| Formula | Symmetry | Functional | Remark | Result |
|---|---|---|---|---|
| Zn2Si2As3P | C2, #5 | r2SCAN | signs depend on the cell's orientation | e14 coefficient 0.11 C/m²; e16 coefficient -0.09 C/m²; e21 coefficient -0.06 C/m²; e22 coefficient -0.03 C/m²; e23 coefficient 0.00 C/m²; e25 coefficient 0.04 C/m² |
| PtGeS | Pca21, #29 | r2SCAN | signs depend on the cell's orientation | e15 coefficient 0.20 C/m²; e24 coefficient 0.02 C/m²; e31 coefficient 0.29 C/m²; e32 coefficient -0.24 C/m²; e33 coefficient 0.00 C/m² |